Simulation summary

We ran r2SCAN+rVV10 on cobalt(II) telluride (CoTe) (P6₃/mmc) and found that its plasma frequency along a is 1.99 eV, its plasma frequency along b is 1.99 eV, its plasma frequency along c is 2.27 eV and its highest plasma frequency of any direction is 2.27 eV.